Calculated properties

LaZnSbO in P4/nmm, no. 129 was studied in HSE06, where its cell volume equals 171.9 Å³ and its number of formula units Z equals 2.

ScCo in Pm-3m was studied in r2SCAN, where its cell volume (2 atoms) equals 30.90 Å³.

KBiF6 in R-3, no. 148 was studied in r2SCAN, where its cell volume (hexagonal axes) equals 371.8 Å³ and its number of formula units Z equals 3.

Within r2SCAN, Zn7Al3 in C2/m, no. 12 is found to have a cell volume of 299.3 Å³ and a number of formula units Z of 2.

MoWO4 in P-6m2, no. 187 was studied in rev-vdW-DF2, where its cell volume equals 69.18 Å³ and its number of formula units Z equals 1.

Within PBEsol, LaTaO4 in P-4m2 is found to have a cell volume (Z = 1) of 73.94 Å³.

Within PBEsol, HfPo in P6_3/mmc, no. 194 is found to have a cell volume of 97.92 Å³, a number of atoms in the cell of 4 and a volume per atom of 24.48 Å³.

CsSnBr3 in P4/mbm, no. 127 was studied in r2SCAN, where its cell volume equals 392.6 Å³ and its number of atoms in the cell equals 10.

PtCu2Al3 in Fmm2, no. 42 was studied in PBEsol, where its cell volume (Z = 4) equals 335.9 Å³.

1T'-TaTe2 in C2/m, no. 12 was studied in r2SCAN+rVV10, where its cell volume (Z = 6) equals 480.6 Å³.

Th2Pt2In in P4/mbm, no. 127 was studied in PBE, where its cell volume (Z = 2) equals 243.5 Å³.

MgGeO2 in P4mm, no. 99 was studied in rev-vdW-DF2, where its cell volume equals 62.15 Å³ and its number of atoms in the cell equals 4.